Q: What does r²SCAN+rVV10 give for BiSb in Fm-3m?
A: The density is 8.70 g/cm³, the energy above competing phases is 53 meV/atom, the cohesive energy is 2.63 eV/atom and the states at Fermi level is 0.30 per eV per atom.
As measured, BiSb (R-3m) has a density of 8.392 g/cm³ (284.15 K, specific gravity of Bi-Sb alloy).

Task: estimate the r²SCAN result for LaCu₄Be₂ intermetallic in #139.
Answer: density 7.02 g/cm³, energy above competing phases 146 meV/atom, cohesive energy 3.89 eV/atom and states at Fermi level 0.38 per eV per atom

Q: What does r²SCAN+rVV10 give for Li₅BO₄ in #59?
A: The density is 2.31 g/cm³, the energy above competing phases is 47 meV/atom and the cohesive energy is 4.85 eV/atom.

Task: estimate the r²SCAN+rVV10 result for the rubidium potassium bismuth arsenide RbKBiAs in #19.
Answer: density 4.57 g/cm³, energy above competing phases 17 meV/atom and cohesive energy 2.36 eV/atom

Q: What does rVV10 give for AlB2Sb3 in P3m1?
A: The density is 5.531 g/cm³, the mean distance to the nearest neighbour is 2.421 Å, the lattice constant a is 3.728 Å, the lattice constant c is 20.65 Å and the mean distance from the Sb site to its first shell of neighbours is 2.533 Å.

Q: What does r²SCAN+rVV10 give for Cs₂TlIO₆ in #225?
A: The density is 7.42 g/cm³, the cohesive energy is 3.16 eV/atom and the states at Fermi level is 0.45 per eV per atom.

Task: estimate the r²SCAN result for the nickel uranium oxide Ni₂UO₆ in #149.
Answer: density 7.84 g/cm³, energy above competing phases 53 meV/atom and cohesive energy 5.52 eV/atom

Q: What does r²SCAN+D4 give for As₂O₃ (arsenious oxide) in #34?
A: The density is 4.78 g/cm³ and the energy above competing phases is 169 meV/atom.
Experiment gives As2O3 (arsenolite, Fd-3m) a density of 3.87 g/cm³ (298 K, X-ray density).